DFT results

1. Zn3MgTe4 (I-42m): derived from G₀W₀@HSE06 one-shot GW bandgap correction ΔE_g on top of HSE06 0.54 eV
2. hexagonal C(0001)/CaPtF6(01-12): r2SCAN+rVV10 with HSE06 band edges (remark: this method failed a lab check: a barrier's change between two metals on one substrate) n-type Schottky barrier height 0.66 eV, p-type Schottky barrier height 3.99 eV
3. La3S4Br (Pnma): r2SCAN+rVV10 energy liberated by reaction with solid Al 0.00 eV per Al atom, first-stage gravimetric Al uptake capacity 0.0 %
4. PdV2C (R-3m): r2SCAN electric field gradient V_zz at V 1.49 ×10²¹ V/m², asymmetry parameter η of the V EFG tensor 0.00, magnitude of the V quadrupole coupling constant 1.87 MHz, frequency of the uppermost V NQR line 0.401 MHz, electric field gradient V_zz at Pd 4.34 ×10²¹ V/m², asymmetry parameter η of the Pd EFG tensor 0.00
5. DyNi3Al9 (R32): r2SCAN heat of formation -0.56 eV atom⁻¹
6. Cs4VS4 (P42/nmc): r2SCAN+rVV10 in-plane (ab) hole effective mass 7.1 m₀, hole effective mass along c 2.8 m₀
7. PaAuSr2S5 (Cmc21): r2SCAN+rVV10 energy above the convex hull 25 meV per atom, cohesive energy per atom 5.11 eV atom⁻¹, mass per unit volume 5.87 g/cm3, energy of formation including the spin-orbit interaction -1.787 eV atom⁻¹
8. RuRh2Zn (I-4m2): PBEsol (remark: doubtful) direction-averaged ω_p 5.131 eV, in-plane Drude plasma frequency 5.718 eV
9. ZnSiS3 (R-3): r2SCAN+D3(BJ)-ATM heat of formation -0.72 eV atom⁻¹
10. NiFeMnSi (F-43m): r2SCAN imaginary part of the interband dielectric function at 0.5 eV 26, imaginary part of the interband dielectric function at 0.75 eV 13, imaginary part of the interband dielectric function at 1 eV 11, imaginary part of the interband dielectric function at 1.25 eV 11, imaginary part of the interband dielectric function at 1.5 eV 13, imaginary part of the interband dielectric function at 2 eV 24
11. BiY2Rb3Se6 (C2/m): r2SCAN+rVV10 heat of formation -1.67 eV atom⁻¹
12. FrAuSiS3 (C2/m): r2SCAN+rVV10 mean Bader basin volume V_Bader of Fr 42.8 Å³, mean Bader basin volume V_Bader of Au 30.7 Å³, mean Bader basin volume V_Bader of Si 5.7 Å³, mean Bader basin volume V_Bader of S 30.8 Å³